DFT results

- orthorhombic K3Pd2O4 (potassium palladium oxide) [Cmcm, No. 63]: DFT (r2SCAN) avg. Bader charge (K) 0.83 e, avg. Bader charge (Pd) 0.84 e, avg. Bader charge (O) -1.04 e
- orthorhombic Zn4TeS3 [Pmn21, No. 31]: r²SCAN+rVV10 modulus of rigidity 32 GPa, elastic modulus 83 GPa
- Rb2AuCuTe2 [C2/m]: SOGGA11 lowest optical phonon frequency at Γ (imaginary shown as negative) 19.01 cm⁻¹
- chalcopyrite ZnGeN2: DFT (r2SCAN) optical dielectric constant calculated with r2SCAN 5.65
- Sc2Ni2Zn [Immm]: DFT (r2SCAN) volume per atom 16 Å³ per atom
- orthorhombic TaIrSe4 (tantalum iridium selenide) [Pmn21, No. 31]: r²SCAN+rVV10 energy above hull (E_hull) 0.0 meV/atom, cohesive energy of the solid 5.21 eV atom⁻¹, density 8.70 g/cm^3, formation energy with SOC -0.743 eV atom⁻¹
- rhombohedral ScIn2Se4 (scandium indium selenide) [R-3m, No. 166]: r²SCAN+rVV10 ε″ (interband, 0.5 eV) 7.7, ε″ (interband, 0.75 eV) 2.6, ε″ (interband, 1 eV) 2.2, ε″ (interband, 1.25 eV) 1.1, ε″ (interband, 1.5 eV) 1.2, ε″ (interband, 2 eV) 1.8
- Pb3HgTe4 [C2/c], P1 order with 42% unlike pairs: DFT (r2SCAN) volume per atom 34 Å³ per atom
- monoclinic USb2S6 [C2/m, No. 12]: r²SCAN+rVV10 formation energy -0.7 eV atom⁻¹
- rhombohedral Sc8GeP3Se4 [R-3m, No. 166]: DFT (r2SCAN) Sc-3d N(EF) per eV per Sc atom 0.62, Ge-4s N(EF) per eV per Ge atom 0.002, Ge-4p N(EF) per eV per Ge atom 0.092, P-3p N(EF) per eV per P atom 0.055, Se-4p N(EF) per eV per Se atom 0.068
- V4SbSe8 [I-4m2], 121Sb Mössbauer spectrum: DFT (r2SCAN) antimony isomer shift referenced to InSb -3.90 mm/s
- monoclinic Pd-Cu-Ga compound Pd3Cu2Ga4 [C2/m, No. 12]: DFT (r2SCAN) second-order elastic constant C11 186 GPa, second-order elastic constant C12 139 GPa, second-order elastic constant C13 95.9 GPa, second-order elastic constant C22 142 GPa, second-order elastic constant C23 126 GPa, second-order elastic constant C33 215 GPa
- MnGa2S2Se2 [P1]: DFT-PBEsol magnetization M 0.7 μB per atom
- monoclinic ScHf3Si4 (scandium hafnium silicide) [Pm, No. 6]: DFT (r2SCAN) ε″ (interband, 3 eV) 15, ε″ (interband, 5 eV) 12
- K3InW2O9 [P-3m1]: DFT (r2SCAN) m* of holes parallel to the (001) plane 2.2 m₀, hole effective mass along [001] 2.5 m₀
- rhombohedral Mo-Cu compound MoCu2 [R-3m, No. 166]: BEEF-vdW density of states N(E) averaged over approximately EF ± 0.2 eV 0.685 states/eV per atom, mean carrier speed at the Fermi energy 5.673 10⁵ m/s
- orthorhombic Sb2O5 [Cmcm, No. 63]: DFT (r2SCAN) principal component of the electric field gradient at the antimony site 16.5 ×10²¹ V/m², ηQ(Sb) 0.54, size of the Sb NMR quadrupolar coupling CQ 217 MHz, highest Sb NQR frequency 61.8 MHz
- Im-3m Cs(110) on Pna21 ZnGeN2(010): r²SCAN+rVV10 with HSE06 band edges (remark: this method failed a lab check: a barrier's change between two metals on one substrate) electron Schottky barrier 1.19 eV, hole Schottky barrier 2.07 eV
- orthorhombic Ag3TeS4 [Pmn21, No. 31]: r²SCAN+rVV10 principal component of the electric field gradient at the tellurium site -16.2 ×10²¹ V/m², ηQ(Te) 0.12
- K2SnGeBr6 [R3], on the lattice of Ag2SnGeBr6: DFT (r2SCAN) (remark: doubtful: this method may have relaxed the cell to another structure than the given one) total (electronic + ionic) dielectric constant 27
- tetragonal Hf2MoFe5B2 (hafnium molybdenum iron boride) [P4/mbm, No. 127]: DFT (r2SCAN) Hf 5d PDOS per atom integrated over occupied states 3.1, Hf 5d-band center vs. EF (occupied states) -2.76 eV, Mo 4d PDOS per atom integrated over occupied states 5.2, Mo 4d-band center vs. EF (occupied states) -3.07 eV, Fe 3d PDOS per atom integrated over occupied states 6.9, Fe 3d-band center vs. EF (occupied states) -1.94 eV
- B2 ZrCo (111) surface [Pm-3m, No. 221], top layer half a layer of Co, then Zr: DFT (r2SCAN) WF 3.4 eV
- ZnS2 [Pa-3], at 300 K: DFT (r2SCAN) phonon frequency at which cumulative κ_lat reaches 50% of the total 46 cm⁻¹, phonon frequency at which cumulative κ_lat reaches 90% of the total 148 cm⁻¹
- tetragonal Cr-Zn-Al compound CrZn2Al [P4/mmm, No. 123]: DFT (r2SCAN) avg. Bader charge (Cr) 0.35 e, avg. Bader charge (Zn) -0.55 e, avg. Bader charge (Al) 0.74 e